r²SCAN+rVV10 gives C15H14Cl2FNO3 (space group P-1) a conventional cell volume (Z = 2) of 739.4 Å³.

r²SCAN+rVV10 gives P₂Te₃ (space group P2₁/c) a unit cell volume of 594.6 Å³ and a number of atoms in the cell of 20.

MACE-MPA-0 (machine-learned potential) gives In₂BAs₃ (space group P3m1) a volume of the conventional unit cell of 147.2 Å³ and a number of formula units Z of 1.

rev-vdW-DF2 predicts that SnGeSeTe (space group Pm) has a unit cell volume of 221.0 Å³, a number of formula units Z of 2 and a volume per atom of 27.62 Å³.

HSE06 gives SrBaSeS (space group R3m) a unit cell volume (hexagonal axes) of 381.7 Å³ and a number of formula units Z of 3.

GFN1-xTB (tight binding) gives Al₄PAs₂Sb (space group Amm2) a conventional cell volume of 358.1 Å³ and a number of formula units Z of 2.

r²SCAN+rVV10 predicts that BeAg₂Cl₄ (space group I4̄2m) has a unit cell volume (14 atoms) of 342.9 Å³ and a volume per atom of 24.49 Å³.

HSE06 gives W₂SnO₈ (space group P2/c) a cell volume (22 atoms) of 271.0 Å³.